- Li2HfS2Se (C2/m): r2SCAN hole mass (harmonic mean over directions) 0.707 m_e